rhombohedral ordered Ba2NBr0.5I0.5 (R-3m) | PET-MAD-S 1.6 (machine-learned potential) | elastic constant C44: 22.60 GPa | Poisson's ratio (Hill average): 0.284 | longitudinal speed of sound in a polycrystal: 3.478 km/s | transverse speed of sound in a polycrystal: 1.910 km/s | elastic Debye temperature: 202.8 K
tetragonal Ca4CdTe5 (I4/mmm) | PET-OMAD-S (machine-learned potential) | elastic constant C44: 16.16 GPa | Poisson's ratio (Hill average): 0.252 | longitudinal speed of sound in a polycrystal: 3.759 km/s | transverse speed of sound in a polycrystal: 2.163 km/s | elastic Debye temperature: 229.2 K
tetragonal BiO4Y (I41/amd) | MACE-MPA-0 (machine-learned potential) (remark: doubtful: the cell is unstable against strain in DFT) | elastic constant C44: 34.40 GPa | Poisson's ratio (Hill average): 0.362 | longitudinal speed of sound in a polycrystal: 4.718 km/s | transverse speed of sound in a polycrystal: 2.191 km/s | elastic Debye temperature: 290.2 K
tetragonal ordered Ga0.8Al0.2P (I-4m2) | PET-OMat-S (machine-learned potential) | elastic constant C44: 62.13 GPa | Poisson's ratio (Hill average): 0.235 | Vickers hardness (empirical estimate): 7.408 GPa | longitudinal speed of sound in a polycrystal: 6.218 km/s | transverse speed of sound in a polycrystal: 3.658 km/s | elastic Debye temperature: 438.4 K
tetragonal Al4PdY5 (P4/mmm) | PET-MAD-S 1.6 (machine-learned potential) | elastic constant C44: 45.66 GPa | Poisson's ratio (Hill average): 0.276 | longitudinal speed of sound in a polycrystal: 4.806 km/s | transverse speed of sound in a polycrystal: 2.672 km/s | elastic Debye temperature: 311.5 K
tetragonal S4SnY5 (I4/m) | MACE-MPA-0 (machine-learned potential) | elastic constant C44: 28.48 GPa | Poisson's ratio (Hill average): 0.252 | longitudinal speed of sound in a polycrystal: 5.271 km/s | transverse speed of sound in a polycrystal: 3.036 km/s | elastic Debye temperature: 352.8 K
tetragonal Ru4TiV3 (P4/mmm) | MACE-MPA-0 (machine-learned potential) | elastic constant C44: 90.03 GPa | Poisson's ratio (Hill average): 0.360 | longitudinal speed of sound in a polycrystal: 5.956 km/s | transverse speed of sound in a polycrystal: 2.787 km/s | elastic Debye temperature: 389.1 K
La2Pt2SbP (P3m1) | PET-OMat-S (machine-learned potential) | elastic constant C44: 31.45 GPa | Poisson's ratio (Hill average): 0.352 | longitudinal speed of sound in a polycrystal: 3.728 km/s | transverse speed of sound in a polycrystal: 1.780 km/s | elastic Debye temperature: 207.8 K
tetragonal Se5SnZn4 (I-4) | MACE-MPA-0 (machine-learned potential) | elastic constant C44: 6.58 GPa | Poisson's ratio (Hill average): 0.425 | longitudinal speed of sound in a polycrystal: 3.394 km/s | transverse speed of sound in a polycrystal: 1.222 km/s | elastic Debye temperature: 138.7 K
rhombohedral Al3BaH3Ra2Si3 (R3) | PET-MAD-S 1.6 (machine-learned potential) | elastic constant C44: 30.22 GPa | Poisson's ratio (Hill average): 0.234 | longitudinal speed of sound in a polycrystal: 4.295 km/s | transverse speed of sound in a polycrystal: 2.530 km/s | elastic Debye temperature: 295.4 K
hexagonal B4CaY (P6/mmm) | PET-OMat-S (machine-learned potential) | elastic constant C44: 100.2 GPa | Poisson's ratio (Hill average): 0.154 | longitudinal speed of sound in a polycrystal: 8.278 km/s | transverse speed of sound in a polycrystal: 5.294 km/s | elastic Debye temperature: 752.2 K
FeSn4 (P4/mcc) | MACE-MPA-0 (machine-learned potential) | elastic constant C44: 18.24 GPa | Poisson's ratio (Hill average): 0.360 | longitudinal speed of sound in a polycrystal: 2.754 km/s | transverse speed of sound in a polycrystal: 1.290 km/s | elastic Debye temperature: 151.0 K
tetragonal RuSi2 (P4/mmm) | MACE-MPA-0 (machine-learned potential) | elastic constant C44: 72.64 GPa | Poisson's ratio (Hill average): 0.298 | longitudinal speed of sound in a polycrystal: 7.311 km/s | transverse speed of sound in a polycrystal: 3.919 km/s | elastic Debye temperature: 538.3 K
rhombohedral HInS2 (R3m) | PBEsol | elastic constant C44: 2.04 GPa
tetragonal AuCIrY2 (P4/mmm) | PET-OMat-S (machine-learned potential) | elastic constant C44: 33.42 GPa | Poisson's ratio (Hill average): 0.297 | longitudinal speed of sound in a polycrystal: 4.385 km/s | transverse speed of sound in a polycrystal: 2.355 km/s | elastic Debye temperature: 291.2 K
tetragonal OsPd8 (I4/mmm) | PET-OMat-S (machine-learned potential) | elastic constant C44: 84.55 GPa | Poisson's ratio (Hill average): 0.342 | longitudinal speed of sound in a polycrystal: 4.488 km/s | transverse speed of sound in a polycrystal: 2.201 km/s | elastic Debye temperature: 297.5 K